At the DFT-r2SCAN level, TiRhSn (space group Cm) shows a 44 component of the elastic stiffness tensor in Voigt notation of 60.4 GPa, a 55 component of the elastic stiffness tensor in Voigt notation of 54.1 GPa, a 66 component of the elastic stiffness tensor in Voigt notation of 53.3 GPa, a 15 component of the elastic stiffness tensor in Voigt notation of 30.2 GPa, a 25 component of the elastic stiffness tensor in Voigt notation of 5.7 GPa and a 35 component of the elastic stiffness tensor in Voigt notation of 10.6 GPa. According to r2SCAN+rVV10, a (102) slab of tetragonal ZnBePo2 (space group I-42d) has a surface energy per unit area of 0.41 J/m^2. At the rSCAN level, trigonal SnGe4Pb7 (space group P3m1) shows a calculated Eg of 0.00 eV. According to DFT-r2SCAN, Na2TiO3 (space group C2/c) has an energy offset between the first and second valence bands of 0.00 eV. At the r2SCAN+rVV10 level, LaCd (110) (Pm-3m) on InGaO3 (11-20) (P6_3/mmc) (remark: this method failed a lab check: work of separation) shows an interfacial work of separation of 2.50 J/m^2. According to DFT-r2SCAN, tetragonal Pt2MgScBa (space group I-4m2) has a heat of formation of -0.94 eV/atom. According to r2SCAN+rVV10 with HSE06 band edges, Li_Mg in trigonal Mg3Sb2 (space group P-3m1) (site 1a at 0 0 0, in the growth that favours it most) has a ΔEf(q = 0) with the Fermi energy at the VBM of 0.36 eV and a ΔEf(q = -1) with the Fermi energy at the VBM of 0.37 eV. At the r2SCAN+rVV10 level, Y2Br2F (space group C2/m) shows a calculated Eg (direct) of 0.94 eV.